With DFT-r2SCAN, we obtain for the silver indium gallium selenide AgIn₄GaSe₈ (P4̄2m) (remark: signs depend on the cell's orientation) a second-harmonic coefficient (d14) of -44.4 pm/V.
With DFT-r2SCAN, we obtain for Cd3ZnSe4 (P-43m) (remark: signs depend on the cell's orientation) a second-harmonic coefficient (d14) of 30.3 pm/V.
Calculations on Ag₃AsS₄ (I4̄2m) with DFT-r2SCAN (remark: signs depend on the cell's orientation) yield a second-harmonic coefficient (d14) of -65.3 pm/V.
With DFT-r2SCAN, we obtain for Be₂TeS (I4̄2d) (remark: signs depend on the cell's orientation) a second-harmonic coefficient (d14) of -3.44 pm/V.
Calculations on the strontium niobium oxide Sr₂Nb₂O₇ (Cmc2₁) with DFT-r2SCAN (remark: signs depend on the cell's orientation) yield a second-harmonic coefficient (d33) of 6.53 pm/V, a second-harmonic coefficient (d31) of 4.26 pm/V and a second-harmonic coefficient (d32) of 0.39 pm/V.
Calculations on Ca2LaTaN4 (Pmn21) with DFT-r2SCAN (remark: signs depend on the cell's orientation) yield a second-harmonic coefficient (d33) of 12.5 pm/V, a second-harmonic coefficient (d32) of -4.95 pm/V and a second-harmonic coefficient (d31) of -4.47 pm/V.
With DFT-r2SCAN, we obtain for Cu₃MoO₃F₃ (R3) (remark: signs depend on the cell's orientation) a second-harmonic coefficient (d33) of 49.5 pm/V, a second-harmonic coefficient (d31) of -48.5 pm/V, a second-harmonic coefficient (d22) of 21.0 pm/V and a second-harmonic coefficient (d11) of 5.23 pm/V.
Calculations on orthorhombic LaTaO₄ with DFT-r2SCAN (remark: signs depend on the cell's orientation) yield a second-harmonic coefficient (d33) of 5.39 pm/V, a second-harmonic coefficient (d31) of 2.35 pm/V and a second-harmonic coefficient (d32) of 0.50 pm/V.